KNa2TlF6 [R3] by r²SCAN => NN Tl–F separation 2.17 angstrom, NN Na–F separation 2.22 angstrom, NN K–F separation 2.55 angstrom
tetragonal La2Pd3CuGe4 [P-4m2, No. 115] by r²SCAN => NN Pd–Ge separation 2.51 angstrom, NN Cu–Ge separation 2.53 angstrom, NN La–Ge separation 3.32 angstrom
orthorhombic Ca3Zn4Si4 [Immm, No. 71] by r²SCAN => Si–Si nearest-neighbor distance 2.35 angstrom, NN Zn–Si separation 2.37 angstrom, NN Ca–Zn separation 3.13 angstrom, NN Ca–Si separation 3.15 angstrom
SrSc4Te6 [Cmcm] by r2SCAN+rVV10 => NN Sc–Te separation 2.86 angstrom, NN Sr–Te separation 3.24 angstrom
MgAg2Zn2Ga2 [C2/m] by r²SCAN => NN Ag–Zn separation 2.73 angstrom, NN Ag–Ga separation 2.74 angstrom, NN Mg–Ga separation 2.80 angstrom
Ba3BiSc2O9 [P-3m1] by r²SCAN => NN Bi–O separation 2.09 angstrom, NN Sc–O separation 2.09 angstrom, NN Ba–O separation 2.94 angstrom
tetragonal MnPt12Sb3 [P4/mmm, No. 123] by r²SCAN => NN Pt–Sb separation 2.76 angstrom, NN Mn–Pt separation 2.78 angstrom, Pt–Pt nearest-neighbor distance 2.78 angstrom
tetragonal CuAlTeO6 [P42nm, No. 102] by r²SCAN => NN Al–O separation 1.88 angstrom, NN Te–O separation 1.92 angstrom, NN Cu–O separation 1.96 angstrom
Cs2Al(NO3)5 [P3121] by r²SCAN => NN N–O separation 1.20 angstrom, NN Al–O separation 1.85 angstrom, NN Cs–O separation 3.13 angstrom
rhombohedral LaYGeSe [R3m, No. 160] by r2SCAN+rVV10 => NN Y–Ge separation 2.92 angstrom, NN Y–Se separation 2.99 angstrom, NN La–Ge separation 3.00 angstrom
orthorhombic Y2HfCu4Ge4 [Immm, No. 71] by r²SCAN => NN Cu–Ge separation 2.41 angstrom, NN Hf–Ge separation 2.83 angstrom, NN Y–Cu separation 2.95 angstrom
tetragonal Ti3Co [I-42m, No. 121] by r²SCAN => NN Ti–Co separation 2.45 angstrom
orthorhombic Cs3Cu2O4 [Cmcm, No. 63] by r²SCAN => NN Cu–O separation 1.85 angstrom, NN Cs–O separation 2.91 angstrom
hexagonal Nb4InGaB2 [P-6m2, No. 187] by r²SCAN => NN Nb–B separation 2.24 angstrom, NN Nb–Ga separation 2.83 angstrom, NN Nb–In separation 3.04 angstrom
trigonal Rb3Pm(BO3)2 [P-3m1, No. 164] by r²SCAN => NN B–O separation 1.39 angstrom, NN Pm–O separation 2.36 angstrom, NN Rb–O separation 2.88 angstrom
Tutton's salt Rb2Cr(SO4)2·6H2O by r2SCAN+U => NN H–O separation 0.98 angstrom, NN S–O separation 1.47 angstrom, NN Cr–O separation 2.04 angstrom, NN Rb–O separation 2.93 angstrom
orthorhombic Y4AlS3 [Cmmm, No. 65] by r²SCAN => NN Y–S separation 2.78 angstrom, NN Y–Al separation 2.85 angstrom
monoclinic Tb(SO4)F·H2O [P21/c, No. 14] by r²SCAN => NN H–O separation 0.97 angstrom, NN S–O separation 1.46 angstrom, NN Tb–F separation 2.22 angstrom
Y6Ge2C [P21/c] by r²SCAN => NN Y–C separation 2.46 angstrom, NN Y–Ge separation 2.91 angstrom
tetragonal Rh4Cu15Au [P4/mmm, No. 123] by r²SCAN => Cu–Cu nearest-neighbor distance 2.57 angstrom, NN Rh–Cu separation 2.57 angstrom, NN Cu–Au separation 2.59 angstrom
tetragonal TaVNi14 [P4/mmm, No. 123] by r²SCAN => Ni–Ni nearest-neighbor distance 2.45 angstrom, NN V–Ni separation 2.50 angstrom, NN Ta–Ni separation 2.51 angstrom
tetragonal Sc2MoCr [P4mm, No. 99] by r²SCAN => NN Mo–Cr separation 2.57 angstrom, NN Sc–Cr separation 2.84 angstrom, NN Sc–Mo separation 2.88 angstrom
Ti4SnS8 [R-3m] by r²SCAN => NN Ti–S separation 2.43 angstrom, NN Sn–S separation 2.78 angstrom
monoclinic RbTl2NpCl8 [P2/m, No. 10] by r2SCAN+rVV10 => NN Np–Cl separation 2.59 angstrom, NN Tl–Cl separation 2.86 angstrom, NN Rb–Cl separation 3.31 angstrom
hexagonal Mg3IrIn3 [P63/mmc, No. 194] by r²SCAN => NN Ir–In separation 2.77 angstrom, NN Mg–Ir separation 2.77 angstrom
tetragonal CuAuGa2Te4 [I-42m, No. 121] by r2SCAN+rVV10 => NN Cu–Te separation 2.54 angstrom, NN Ga–Te separation 2.66 angstrom, NN Au–Te separation 2.70 angstrom
Ni2RhPt5 [Pbam] by r²SCAN => NN Ni–Pt separation 2.67 angstrom, NN Rh–Pt separation 2.68 angstrom, Pt–Pt nearest-neighbor distance 2.71 angstrom
orthorhombic Rh5ZnGa6 [Immm, No. 71] by r²SCAN => NN Rh–Ga separation 2.54 angstrom, NN Rh–Zn separation 2.59 angstrom
orthorhombic Mn2Pt3Al [Cmmm, No. 65] by r²SCAN => NN Pt–Al separation 2.64 angstrom, NN Mn–Pt separation 2.66 angstrom
trigonal TlNiSbCl6 [P312, No. 149] by r2SCAN+U+rVV10 => NN Ni–Cl separation 2.42 angstrom, NN Sb–Cl separation 2.66 angstrom, NN Tl–Cl separation 3.14 angstrom
cubic CaCu3Ni4O12 [Im-3, No. 204] by r2SCAN+U => NN Cu–O separation 1.84 angstrom, NN Ni–O separation 1.92 angstrom, NN Ca–O separation 2.55 angstrom
hexagonal KCaLaH6 [P-6, No. 174] by r²SCAN => NN Ca–H separation 2.30 angstrom, NN La–H separation 2.39 angstrom, NN K–H separation 2.56 angstrom